tetragonal CrMnAsO₆ (space group P4₂nm) by PBE+U → density 5.24 g/cm³
tetragonal AlGaPoTe₄ (space group I4̄) by HSE06 with spin-orbit coupling → theoretical band gap 1.45 eV
tetragonal Zn₂HgSSe₂ (space group I4̄m2) by PBEsol → density 6.197 g/cm³, mean distance to the nearest neighbour 2.433 Å, lattice constant a 4.016 Å, lattice constant c 17.32 Å, mean distance from the Hg site to its 4 nearest neighbours 2.632 Å
monoclinic Zn₃Cd₃S₅Se (space group Cm), biaxial ε∥ = +0.5%, (001) plane by PET-OMAD-S (machine-learned potential) → volume 22.5 Å³ per atom